{"formula": "tricadmium diphosphide (Cd3P2)", "sg": "P42/nmc, No. 137", "xc": "r2SCAN+rVV10", "formation enthalpy [eV atom⁻¹]": -0.1}
{"formula": "potassium isocyanate (KOCN)", "sg": "Ima2, No. 46", "xc": "r2SCAN", "formation enthalpy [eV atom⁻¹]": -1.1}
{"formula": "Zr2Te3I", "sg": "P3m1, No. 156", "xc": "rev-vdW-DF2", "formation enthalpy [eV atom⁻¹]": -0.9}
{"formula": "spinel CdSc2Se4", "xc": "r2SCAN", "formation enthalpy [eV atom⁻¹]": -1.6}
{"formula": "MoOs2Ir", "sg": "Cmcm, No. 63", "xc": "PBE", "formation enthalpy [eV atom⁻¹]": -0.2}
{"formula": "Ca2CoSi2O7", "sg": "P-421m, No. 113", "xc": "r2SCAN+U", "formation enthalpy [eV atom⁻¹]": -3.0}
{"formula": "Zr3Cu4Si2", "sg": "P-62m", "xc": "r2SCAN", "formation enthalpy [eV atom⁻¹]": -0.6}
{"formula": "ordered Ta0.25Nb0.75P", "sg": "C2, No. 5", "xc": "PBEsol", "formation enthalpy [eV atom⁻¹]": -1.1}